First-principles data

Compound  Space group  Functional  Highest thickness-shear piezoelectric coupling K² [%]  max. e31,f (clamped film) [C/m²]  (e31,f²/ε)_max [GPa]
SnAu2BaSe3S  P1  r²SCAN+rVV10 and r²SCAN  1.8  0.28  0.56